Computed values

r2SCAN with HSE06 band edges gives a $\mathrm{H_{i}}$ center in Ca$_4$LaO(BO$_3$)$_3$ (Cm) (at the defect's most favorable μ limit) a formation energy with Fermi level in mid gap of 1.36 eV.